Simulation summary

Ag₂CaBa₂S₄ (C2/m, No. 12) (T = 300 K) was studied in r2SCAN+rVV10, where its lattice thermal conductivity κ_L in the a direction equals 1.0 W/(m·K), its lattice contribution to the b-axis thermal conductivity equals 1.5 W/(m·K) and its lattice part of the thermal conductivity along c equals 0.96 W/(m·K). Cr₂Ba₃S₆ (R-3c, No. 167) (T = 300 K) was studied in DFT-r2SCAN, where its lattice thermal conductivity equals 2.2 W/(m·K), its phonon thermal conductivity of the isotopically pure crystal equals 2.2 W/(m·K), its lattice thermal conductivity at a grain size of 100 nm equals 1.6 W/(m·K), its lattice contribution to the thermal diffusivity equals 1.3 mm²/s, its constant-volume heat capacity equals 1.61 MJ/(m³ K) and its anharmonic linewidth/frequency (heat-capacity-weighted, %) equals 2.2. Within DFT-r2SCAN, Sr6HoSc(BO3)6 (R-3) (at 600 K) is found to have a lattice thermal conductivity κ_L in the a direction of 1.0 W/(m·K), a lattice contribution to the b-axis thermal conductivity of 1.0 W/(m·K) and a lattice part of the thermal conductivity along c of 1.2 W/(m·K). Within r2SCAN+U, Mg2VO3 (Immm) (at 300 K) is found to have a lattice thermal conductivity κ_L in the a direction of 39 W/(m·K), a lattice contribution to the b-axis thermal conductivity of 35 W/(m·K) and a lattice part of the thermal conductivity along c of 31 W/(m·K). MgAg₂SiSe₃S (Cm, No. 8) (T = 300 K) was studied in DFT-r2SCAN, where its lattice thermal conductivity equals 0.70 W/(m·K), its phonon thermal conductivity of the isotopically pure crystal equals 0.71 W/(m·K), its lattice thermal conductivity at a grain size of 100 nm equals 0.59 W/(m·K), its lattice contribution to the thermal diffusivity equals 0.44 mm²/s, its constant-volume heat capacity equals 1.57 MJ/(m³ K) and its anharmonic linewidth/frequency (heat-capacity-weighted, %) equals 7.0. Within r2SCAN+U, IrNiAgF₆ (P-31c, No. 163) (T = 300 K) is found to have a lattice thermal conductivity κ_L in the a direction of 2.5 W/(m·K), a lattice contribution to the b-axis thermal conductivity of 2.5 W/(m·K) and a lattice part of the thermal conductivity along c of 0.93 W/(m·K). Al₃Ca₃SbSi₂O₁₄ (P321, No. 150) (T = 600 K) was studied in DFT-r2SCAN, where its lattice thermal conductivity κ_L in the a direction equals 1.5 W/(m·K), its lattice contribution to the b-axis thermal conductivity equals 1.5 W/(m·K) and its lattice part of the thermal conductivity along c equals 1.7 W/(m·K). Within r2SCAN+rVV10, MoCu₂Se₄ (P-42m, No. 111) (T = 600 K) is found to have a lattice thermal conductivity of 2.3 W/(m·K), a phonon thermal conductivity of the isotopically pure crystal of 2.3 W/(m·K), a lattice thermal conductivity at a grain size of 100 nm of 1.7 W/(m·K), a lattice contribution to the thermal diffusivity of 1.3 mm²/s, a constant-volume heat capacity of 1.72 MJ/(m³ K) and an anharmonic linewidth/frequency (heat-capacity-weighted, %) of 3.4. Within DFT-r2SCAN, IrInO₄ (P2₁/c, No. 14) (T = 300 K) is found to have a lattice thermal conductivity κ_L in the a direction of 15 W/(m·K), a lattice contribution to the b-axis thermal conductivity of 15 W/(m·K) and a lattice part of the thermal conductivity along c of 18 W/(m·K). Cs3BP2 (C2/c) (at 300 K) was studied in r2SCAN+rVV10, where its lattice thermal conductivity κ_L in the a direction equals 0.60 W/(m·K), its lattice contribution to the b-axis thermal conductivity equals 0.43 W/(m·K) and its lattice part of the thermal conductivity along c equals 0.58 W/(m·K). AgCrSnSe4 (Imma) (at 300 K) was studied in DFT-r2SCAN, where its lattice thermal conductivity κ_L in the a direction equals 3.0 W/(m·K), its lattice contribution to the b-axis thermal conductivity equals 3.1 W/(m·K) and its lattice part of the thermal conductivity along c equals 2.9 W/(m·K). Within DFT-r2SCAN, YCoC (P42/mmc) (at 300 K) (remark: metallic, and in good metals electrons carry most of the heat; the lattice part leaves out scattering by electrons, so may be too high) is found to have a lattice thermal conductivity of 37 W/(m·K), a phonon thermal conductivity of the isotopically pure crystal of 37 W/(m·K), a lattice thermal conductivity at a grain size of 100 nm of 23 W/(m·K), a lattice contribution to the thermal diffusivity of 17 mm²/s, a constant-volume heat capacity of 2.18 MJ/(m³ K) and an anharmonic linewidth/frequency (heat-capacity-weighted, %) of 0.30. Within DFT-r2SCAN, CdSiAsP (I2₁2₁2₁, No. 24) (T = 300 K) is found to have a lattice thermal conductivity of 8.8 W/(m·K), a phonon thermal conductivity of the isotopically pure crystal of 8.9 W/(m·K), a lattice thermal conductivity at a grain size of 100 nm of 3.0 W/(m·K), a lattice contribution to the thermal diffusivity of 5.4 mm²/s, a constant-volume heat capacity of 1.62 MJ/(m³ K) and an anharmonic linewidth/frequency (heat-capacity-weighted, %) of 1.0. Ca₅TeSe₄ (I4/m, No. 87) (T = 600 K) was studied in r2SCAN+rVV10, where its lattice thermal conductivity equals 3.9 W/(m·K), its phonon thermal conductivity of the isotopically pure crystal equals 4.0 W/(m·K), its lattice thermal conductivity at a grain size of 100 nm equals 2.7 W/(m·K), its lattice contribution to the thermal diffusivity equals 2.6 mm²/s, its constant-volume heat capacity equals 1.51 MJ/(m³ K) and its anharmonic linewidth/frequency (heat-capacity-weighted, %) equals 2.8. Within DFT-r2SCAN, CaLa2PtO6 (P21/c) (at 300 K) is found to have a lattice thermal conductivity κ_L in the a direction of 3.5 W/(m·K), a lattice contribution to the b-axis thermal conductivity of 3.3 W/(m·K) and a lattice part of the thermal conductivity along c of 3.4 W/(m·K). Ti₂Zn₂SrO₇ (Imm2, No. 44) (T = 600 K) was studied in DFT-r2SCAN, where its lattice thermal conductivity equals 3.0 W/(m·K), its phonon thermal conductivity of the isotopically pure crystal equals 3.0 W/(m·K), its lattice thermal conductivity at a grain size of 100 nm equals 2.6 W/(m·K), its lattice contribution to the thermal diffusivity equals 0.95 mm²/s, its constant-volume heat capacity equals 3.17 MJ/(m³ K) and its anharmonic linewidth/frequency (heat-capacity-weighted, %) equals 6.7. Within r2SCAN+rVV10, Bi₄Mg₅Sr (P-3m1, No. 164) (T = 300 K) is found to have a lattice thermal conductivity of 1.3 W/(m·K), a phonon thermal conductivity of the isotopically pure crystal of 1.3 W/(m·K), a lattice thermal conductivity at a grain size of 100 nm of 0.99 W/(m·K), a lattice contribution to the thermal diffusivity of 0.96 mm²/s, a constant-volume heat capacity of 1.34 MJ/(m³ K) and an anharmonic linewidth/frequency (heat-capacity-weighted, %) of 5.0. Within DFT-r2SCAN, Sr2Zn2O2TeSe (P3m1) (at 300 K) is found to have a lattice thermal conductivity of 4.0 W/(m·K), a phonon thermal conductivity of the isotopically pure crystal of 4.1 W/(m·K), a lattice thermal conductivity at a grain size of 100 nm of 2.9 W/(m·K), a lattice contribution to the thermal diffusivity of 2.3 mm²/s, a constant-volume heat capacity of 1.71 MJ/(m³ K) and an anharmonic linewidth/frequency (heat-capacity-weighted, %) of 1.5. ScLa₂SbO₇ (Imma, No. 74) (T = 600 K) was studied in DFT-r2SCAN, where its lattice thermal conductivity equals 2.0 W/(m·K), its phonon thermal conductivity of the isotopically pure crystal equals 2.0 W/(m·K), its lattice thermal conductivity at a grain size of 100 nm equals 1.7 W/(m·K), its lattice contribution to the thermal diffusivity equals 0.70 mm²/s, its constant-volume heat capacity equals 2.80 MJ/(m³ K) and its anharmonic linewidth/frequency (heat-capacity-weighted, %) equals 6.1. CoGeF₆ (R-3, No. 148) (T = 600 K) was studied in r2SCAN+U, where its lattice thermal conductivity κ_L in the a direction equals 2.8 W/(m·K), its lattice contribution to the b-axis thermal conductivity equals 2.8 W/(m·K) and its lattice part of the thermal conductivity along c equals 3.7 W/(m·K). Within r2SCAN+rVV10, Ga₂MgTe₄ (I-42m, No. 121) (T = 300 K) is found to have a lattice thermal conductivity of 6.6 W/(m·K), a phonon thermal conductivity of the isotopically pure crystal of 6.7 W/(m·K), a lattice thermal conductivity at a grain size of 100 nm of 3.9 W/(m·K), a lattice contribution to the thermal diffusivity of 5.2 mm²/s, a constant-volume heat capacity of 1.25 MJ/(m³ K) and an anharmonic linewidth/frequency (heat-capacity-weighted, %) of 0.81. Al₂InN₃ (Cmc2₁, No. 36) (T = 600 K) was studied in DFT-r2SCAN, where its lattice thermal conductivity equals 24 W/(m·K), its phonon thermal conductivity of the isotopically pure crystal equals 24 W/(m·K), its lattice thermal conductivity at a grain size of 100 nm equals 9.6 W/(m·K), its lattice contribution to the thermal diffusivity equals 7.8 mm²/s, its constant-volume heat capacity equals 3.10 MJ/(m³ K) and its anharmonic linewidth/frequency (heat-capacity-weighted, %) equals 0.86. InSiS3 (P-31m) (at 600 K) was studied in r2SCAN+rVV10, where its lattice thermal conductivity κ_L in the a direction equals 3.3 W/(m·K), its lattice contribution to the b-axis thermal conductivity equals 3.3 W/(m·K) and its lattice part of the thermal conductivity along c equals 1.1 W/(m·K). Pt₂CuCa₇O₁₂ (C2, No. 5) (T = 600 K) was studied in DFT-r2SCAN, where its lattice thermal conductivity κ_L in the a direction equals 2.0 W/(m·K), its lattice contribution to the b-axis thermal conductivity equals 1.5 W/(m·K) and its lattice part of the thermal conductivity along c equals 2.0 W/(m·K). Within r2SCAN+rVV10, BaSb (P-62m, No. 189) (T = 300 K) is found to have a lattice thermal conductivity of 2.2 W/(m·K), a phonon thermal conductivity of the isotopically pure crystal of 2.2 W/(m·K), a lattice thermal conductivity at a grain size of 100 nm of 1.5 W/(m·K), a lattice contribution to the thermal diffusivity of 2.3 mm²/s, a constant-volume heat capacity of 0.95 MJ/(m³ K) and an anharmonic linewidth/frequency (heat-capacity-weighted, %) of 1.6. Within DFT-r2SCAN, OsInCa₂O₆ (P2₁/c, No. 14) (T = 300 K) is found to have a lattice thermal conductivity κ_L in the a direction of 5.3 W/(m·K), a lattice contribution to the b-axis thermal conductivity of 5.3 W/(m·K) and a lattice part of the thermal conductivity along c of 5.4 W/(m·K). Within DFT-r2SCAN, RhMnTiGe (F-43m, No. 216) (T = 600 K) is found to have a lattice thermal conductivity of 8.4 W/(m·K), a phonon thermal conductivity of the isotopically pure crystal of 8.6 W/(m·K), a lattice thermal conductivity at a grain size of 100 nm of 6.8 W/(m·K), a lattice contribution to the thermal diffusivity of 2.7 mm²/s, a constant-volume heat capacity of 3.08 MJ/(m³ K) and an anharmonic linewidth/frequency (heat-capacity-weighted, %) of 0.79. BaSr2Fe2O6 (I4/mmm) (at 600 K) was studied in r2SCAN+U, where its lattice thermal conductivity κ_L in the a direction equals 2.4 W/(m·K), its lattice contribution to the b-axis thermal conductivity equals 2.4 W/(m·K) and its lattice part of the thermal conductivity along c equals 2.0 W/(m·K). GaCdSbS (R3m, No. 160) (T = 300 K) was studied in r2SCAN+rVV10, where its lattice thermal conductivity equals 12 W/(m·K), its phonon thermal conductivity of the isotopically pure crystal equals 12 W/(m·K), its lattice thermal conductivity at a grain size of 100 nm equals 5.3 W/(m·K), its lattice contribution to the thermal diffusivity equals 8.4 mm²/s, its constant-volume heat capacity equals 1.45 MJ/(m³ K) and its anharmonic linewidth/frequency (heat-capacity-weighted, %) equals 0.97. BaP (P-62m, No. 189) (T = 300 K) was studied in r2SCAN+rVV10, where its lattice thermal conductivity equals 2.5 W/(m·K), its phonon thermal conductivity of the isotopically pure crystal equals 2.5 W/(m·K), its lattice thermal conductivity at a grain size of 100 nm equals 1.7 W/(m·K), its lattice contribution to the thermal diffusivity equals 2.1 mm²/s, its constant-volume heat capacity equals 1.19 MJ/(m³ K) and its anharmonic linewidth/frequency (heat-capacity-weighted, %) equals 3.7. Within r2SCAN+rVV10, AgYCaTe₂Se (Cmcm, No. 63) (T = 300 K) is found to have a lattice thermal conductivity of 1.1 W/(m·K), a phonon thermal conductivity of the isotopically pure crystal of 1.1 W/(m·K), a lattice thermal conductivity at a grain size of 100 nm of 0.86 W/(m·K), a lattice contribution to the thermal diffusivity of 0.74 mm²/s, a constant-volume heat capacity of 1.48 MJ/(m³ K) and an anharmonic linewidth/frequency (heat-capacity-weighted, %) of 3.5. Within r2SCAN+rVV10, AuSr₂P (P2₁/m, No. 11) (T = 600 K) is found to have a lattice thermal conductivity κ_L in the a direction of 1.0 W/(m·K), a lattice contribution to the b-axis thermal conductivity of 1.0 W/(m·K) and a lattice part of the thermal conductivity along c of 1.0 W/(m·K).